Computed values

With r²SCAN, we obtain for VIr₂Zn (P4/mmm, #123) a ratio of absorption cross-section to particle volume for a small sphere suspended in water at wavelengths of 400 to 700 nm of 11 μm²/μm³ and a ratio of absorption cross-section to particle volume for a small sphere suspended in water at wavelengths of 700 to 1350 nm of 4.2 μm²/μm³.

With r²SCAN, we obtain for Mg substituting for Ag (site 1 of 2) in 4H-Ag (P63/mmc) (1 in 48) a unit cell dimension a of 2.901 angstrom, a cell parameter along the c axis of 9.507 angstrom, a ⟨d⟩ from the doped site to its 12 NNs of 2.903 angstrom and a change in average atomic volume of 0.092 %.

With optB88-vdW, we obtain for Pb₂SnSi₃C₆ (P1, #1) a D(E) averaged from about 0.4 eV below to about 0.4 eV above E_F of 0.106 states/eV per atom.

Calculations on CaInSn (P2₁/c, #14) with r²SCAN yield an interband imaginary permittivity ε″ at 3 eV of 16 and an interband imaginary permittivity ε″ at 5 eV of 4.3.

With r2SCAN+rVV10, we obtain for CsMnSe₂ (C2/c, #15) a formation enthalpy of -1.08 eV atom⁻¹.

Calculations on Ra2YbSbO6 (Fm-3m) with r²SCAN yield a m_e* of 11.00 m_e.

Calculations on BaSmAgS₃ (Cmcm, #63) with r2SCAN+rVV10 yield an effective electron mass in the a direction of 0.43 m_e, an electron effective mass along the b axis of 0.96 m_e and a m_e* along c of 1.1 m_e.

Calculations on Cr2MnGeN (I4/mcm) with r²SCAN yield a stiffness matrix element C11 of 261 GPa, a stiffness matrix element C12 of 5.4 GPa, a stiffness matrix element C13 of 73.0 GPa, a stiffness matrix element C33 of 273 GPa, a stiffness matrix element C44 of 44.0 GPa and a stiffness matrix element C66 of 73.1 GPa.

Calculations on Pd₃Zn₄ (Immm, #71) with r²SCAN yield a ρλ product along the least favorable axis of 16.6 ×10⁻¹⁶ Ω m².

Calculations on the Pm3̄m CsBr(110)/P4₁2₁2 SiO₂(100) heterojunction with r2SCAN+rVV10 with HSE06 band edges yield a valence band step from the substrate to the film of 3.23 eV and a conduction band step from the substrate to the film of 1.24 eV.

Calculations on Cu₂InGaSe₄ (I4̄2m, #121) with HSE yield a formation enthalpy of -0.61 eV atom⁻¹.

Calculations on Mg₅MnSe₆ (C2/m, #12) with r2SCAN shifted to the HSE06 gap yield a refractive index n (λ → ∞) of 2.47, an optical permittivity ε_opt of 6.11, a real refractive index (589 nm) of 2.60, a birefringence in the long-wavelength limit of 0.004, a Δn at 589 nm of 0.007 and a threshold energy for direct absorption of 1 per micrometer of 3.20 eV.

Calculations on a N-on-O antisite (N_O) in Zn₂AlO₂N (Cmc2₁, #36) with r2SCAN with HSE06 band edges yield an ε(+/0) − E_v of 0.69 eV, a donor ionization energy (+/0) of 2.62 eV, an acceptor ionization energy (0/-) of 1.50 eV and an E_c − ε(0/-) of 1.81 eV.

Calculations on CeSc₃S₆ (P2₁/m, #11) with r²SCAN yield a saturation magnetisation μ_0M_s of 0.056 T.

Calculations on Pd₄PtAg₄ (I4/mmm, #139) with TM yield a D(E) averaged from about 0.2 eV below to about 0.2 eV above E_F of 0.503 states/eV per atom.

Calculations on LiLa₈Zn₇C₈ (Cm, #8) with r²SCAN yield an incompressibility of 58 GPa.